Task: estimate the Boltzmann equation in r²SCAN result for GaCu2BSe4 (I-4, tetragonal) (temperature: 300).
Answer: directionally averaged lattice contribution to the thermal conductivity at 300 K (DFT, r2SCAN) 5.5 W m-1 K-1, smallest principal value of the lattice thermal conductivity tensor at 300 K from the Boltzmann transport equation with r²SCAN 5.25 W m-1 K-1, κ_ph anisotropy ratio (max/min, 300 K, r2SCAN-BTE) 1.13, average phonon linewidth-to-frequency ratio at 300 K from the Boltzmann transport equation with r2SCAN 1.87 % and r2SCAN BTE coherent share of κ_lat at 300 K 2.34 %

Q: What does r²SCAN+rVV10 give for La2OSe2 (Pnma)?
A: The atomic volume is 25.1 Å³/atom.

Q: What does r²SCAN with HSE06 band edges give for V on W's site in RbLaW2O8 (C2/m) (site 4i at 0.3 0 0.07)?
A: The double donor level (+2/+1) above E_v is 1.22 eV, the double donor level (+2/+1) below E_c is 3.97 eV, the transition level (+1/−1) above E_v is 1.43 eV, the transition level (+1/−1) below E_c is 3.77 eV and the double acceptor level (−1/−2) above E_v is 4.50 eV.

Q: What does r²SCAN+rVV10 give for BaLa2MnSe5 (I4/mcm) (at 300 K)?
A: The median mean free path of heat-carrying phonons is 13 nm, the thermal-conductivity-weighted median phonon group velocity is 1.9 km/s and the median phonon scattering time for heat-carrying modes is 6.4 ps.